DFT results

[r2SCAN+rVV10] Rb2N2Te in C2/c: average Bader charge of Rb = 0.79 e, average Bader charge of N = -0.09 e, average Bader charge of Te = -1.39 e
[DFT (PBEsol)] Bi3Sb3WO12 in R3: total (electronic + ionic) dielectric constant = 39.3
[r2SCAN meta-GGA] Sc4CoCu2 in Cmmm: stiffness coefficient c44 = 66.6 GPa, stiffness coefficient c55 = 35.1 GPa, stiffness coefficient c66 = 34.3 GPa
[r2SCAN+U] CuCd(AsO4)(OH) in Pnma: maximum sphere-projected spin moment = 0.74 Bohr magnetons, energy change from the most favourable altermagnetic order to the most favourable competing order = -1.0 meV per magnetic atom
[r2SCAN0] rubidium dihydrogen orthophosphate in I-42d: theoretical bandgap energy = 8.45 eV
[r2SCAN meta-GGA] ScRh6Ir in P4/mmm: average Bader charge of Sc = 1.59 e, average Bader charge of Rh = -0.24 e, average Bader charge of Ir = -0.14 e
[HSE06+BSE] Mg2Ta2O7 in C2/m, -1% uniaxial strain along [100]: lowest direct exciton binding energy = 1.159 eV, lowest bright exciton energy = 4.402 eV, strong optical absorption onset E_onset at 10 μm⁻¹ = 4.528 eV, reflectivity R(λ = 589 nm) = 10.79 %, n at 589 nm = 1.978
[r2SCAN+rVV10] Ag3Sn, thin film exposing the (0001) face, thickness of about 7 Å, with substitution of the outermost Sn by In (remark: doubtful): N(E) within ~0.2 eV of EF = 0.503 states/eV per atom
[r2SCAN+U+rVV10] RbV4Cl11 in Pmma: principal EFG component Vzz at the Rb site = -0.16 ×10²¹ V/m², EFG asymmetry parameter η at the Rb site = 0.30, Rb quadrupolar coupling constant CQ (absolute value) = 0.501 MHz, highest-frequency Rb NQR line = 0.254 MHz
[r2SCAN meta-GGA] AgAu5 in Cm: net spin moment = 0.00 Bohr magnetons per atom
[DFT-LDA] NbIrCo in P63/mmc, external pressure of 8 GPa: mean atomic volume = 13.1 A^3/atom
[r2SCAN meta-GGA] La6Rh3C in P21/c: mean atomic volume = 26.9 A^3/atom
[r2SCAN+U] La7Mo7O30 in R-3: me* = 2.10 m_e
[r2SCAN meta-GGA] (100) Al5AsSb4 surface in Imm2, slab thickness = 6.4 Å: surface ionization potential = 5.26 eV
[DFT (PBEsol)] CaGaH5 in P21, (001) biaxial strain, ε∥ = +3%, ε⊥ = 0: lowest zone-center optical phonon frequency (negative if imaginary) = 55.30 cm-1
[r2SCAN meta-GGA] LuGeS in P4/nmm: lowest zone-center optical phonon frequency (negative if imaginary) = 72.72 cm-1
[r2SCAN meta-GGA] Sc2MgC in P63/mmc: mean atomic volume = 19.4 A^3/atom
[r2SCAN meta-GGA] Mg2CdZnTe4 in P-4m2, external pressure of 3 GPa (remark: doubtful: two programs disagree under PBEsol): linear birefringence (e-ray index minus o-ray index) = -0.016
[r2SCAN+rVV10] Cu2ZnSnTe3S in Cm: modulus of rigidity = 25 GPa, E-modulus = 67 GPa
[HSE06+D3] perfluoroethylene in P21/c: theoretical minimum direct band gap = 6.480 eV
[HSE06 hybrid DFT] wurtzite aluminium nitride in P63mc, Y–vacancy defect pair (Y_{Al}–v_{N}): acceptor ionization energy (0/-) = 4.36 eV, (0/-) thermodynamic transition level below the conduction band edge = 1.24 eV, (-/2-) thermodynamic transition level above the valence band edge = 5.15 eV, (-/2-) thermodynamic transition level below the conduction band edge = 0.45 eV
[r2SCAN meta-GGA] Pb2BiTaO6 in P4/mmm: N(E) within ~0.2 eV of EF = 0.160 states/eV per atom
[r2SCAN meta-GGA] silver orthothiophosphate in P-43n: principal EFG component Vzz at the Ag site = 13.4 ×10²¹ V/m², EFG asymmetry parameter η at the Ag site = 0.00, principal EFG component Vzz at the P site = 0.00 ×10²¹ V/m², principal EFG component Vzz at the S site = 17.7 ×10²¹ V/m², EFG asymmetry parameter η at the S site = 0.00, S quadrupolar coupling constant CQ (absolute value) = 29.8 MHz
[r2SCAN meta-GGA] SrY2Si3O10 in P21/m: stiffness coefficient c46 = 24.9 GPa